Simulation summary

Formula, Space group, Theory, Remark, Result
Hf₂RuV, "P4/mmm, #123", rSCAN, not the ground state, conventional cell volume (4 atoms) 70.24 Å³
NaO₅PTi, "Cc, #9", PBE0, -, conventional cell volume 363.2 Å³; number of formula units Z 4
CoO₄V, "Cmcm, #63", r2SCAN+rVV10, -, conventional cell volume 250.6 Å³; number of formula units Z 4
rock-salt ScN, Fm-3m, GGA-PBE, -, conventional cell volume (8 atoms) 92.22 Å³
Al₅As₄Ga₃P₄, "R3m, #160", PET-OMAD-S (machine-learned potential), -, conventional cell volume (hexagonal axes) 1034 Å³; number of formula units Z 3
CCrSr, "P4/nmm, #129", r2SCAN+rVV10, -, conventional cell volume (6 atoms) 118.6 Å³
GaInLaY, "F-43m, #216", r²SCAN, -, conventional cell volume (16 atoms) 430.1 Å³
BBa₃O₃P, "P6₃/mmc, #194", r²SCAN, -, conventional cell volume 358.6 Å³; number of atoms in the cell 16
SScSeTe₂Y, "P-1, #2", r²SCAN, -, conventional cell volume 325.7 Å³; number of atoms in the cell 12
ordered Sn₀.₅Ge₀.₅O₂, "Cmmm, #65", PET-MAD-S 1.6 (machine-learned potential), -, conventional cell volume 128.2 Å³; number of atoms in the cell 12
Zr3TiS8, R-3m, PET-OMAD-S+D3(BJ) (machine-learned potential), -, conventional cell volume (hexagonal axes) 723.1 Å³; number of formula units Z 3
PbI2, Cmce, GGA-PBE, -, conventional cell volume (12 atoms) 607.4 Å³
AlC₄Cr₈Ge₂, "P-6m2, #187", r²SCAN, -, conventional cell volume 175.1 Å³; number of atoms in the cell 15; volume per atom 11.67 Å³
cubic HfO2, Fm-3m, GGA-PBE, -, conventional cell volume 131.2 Å³; number of atoms in the cell 12
tetragonal trisodium phosphate, -, r²SCAN, -, conventional cell volume 781.4 Å³; number of atoms in the cell 64
cubic double perovskite barium magnesium tungstate, -, r²SCAN, -, conventional cell volume 533.2 Å³; number of atoms in the cell 40; volume per atom 13.33 Å³
CsF₆KV₂, "P6₃/mmc, #194", r2SCAN+U, -, conventional cell volume 317.4 Å³; number of formula units Z 2
Na₂MoO₄ (sodium molybdate), "Cmcm, #63", r²SCAN, -, conventional cell volume 416.1 Å³; number of formula units Z 4
AgAl₂AuO₄, "P-6m2, #187", r2SCAN+D4, -, conventional cell volume 87.69 Å³; number of formula units Z 1
Pb₁₄Pd₃Pt₃, "R3m, #160", r²SCAN, -, conventional cell volume (hexagonal axes) 1524 Å³; number of atoms in the cell 60
AgInS₂ (silver indium sulfide), "R-3m, #166", GGA-PBEsol, -, "conventional cell volume (hexagonal axes, Z = 3) 229.9 Å³"
NbSnTi, "Cmcm, #63", r²SCAN, -, conventional cell volume (12 atoms) 224.2 Å³; volume per atom 18.68 Å³
TiO2-II, Pbcn, HSE, -, conventional cell volume (12 atoms) 121.3 Å³
ScHfZnIn, P4mm, PET-OMat-S (machine-learned potential), -, conventional cell volume (Z = 1) 80.95 Å³